DFT results

Pt2CuZn (space group Fm-3m) by PET-MAD-S 1.6 (machine-learned potential) -> conventional cell volume (Z = 4) 221.0 Å³, volume per atom 13.81 Å³
Br4 Cl1 Cs3 Mg1 (space group I4/mcm) by DFT-r2SCAN -> unit cell volume 1416 Å³, number of atoms in the cell 36, volume per atom 39.33 Å³
CoAuGe2 (space group Pmn21) by DFT-PBE -> unit cell volume (Z = 2) 128.4 Å³
CaHfZrIr2 (space group I-4m2) by DFT-r2SCAN -> unit cell volume (Z = 2) 221.6 Å³, volume per atom 22.16 Å³